DFT results

r2SCAN+rVV10 predicts that C18H15BrO3 [P-1] has an energy above the convex hull of 208 meV/atom, a cohesion energy of 5.12 eV atom⁻¹ and a density ρ of 1.68 g/cm3.
r2SCAN+rVV10 gives C7H3FIN [P-1, No. 2] an energy above the convex hull of 396 meV/atom, a cohesion energy of 5.24 eV atom⁻¹, a density ρ of 2.24 g/cm3 and a formation energy per atom including spin-orbit coupling of 0.002 eV atom⁻¹.
In the lab, NaSbO3 (R-3) shows a density of 4.82 g/cm³ (brizziite, specific gravity). r²SCAN predicts that ilmenite NaSbO3 [R-3, No. 148] has an energy above the convex hull of 0.0 meV/atom, a cohesion energy of 4.22 eV atom⁻¹, a density ρ of 4.94 g/cm3 and a formation energy per atom including spin-orbit coupling of -1.781 eV atom⁻¹.
r2SCAN+U gives BaFe2CmO5 [P4/mmm] an energy above the convex hull of 17 meV/atom, a density ρ of 8.04 g/cm3, a net magnetic moment of 0.00 μB per formula unit and a formation energy per atom including spin-orbit coupling of -2.500 eV atom⁻¹.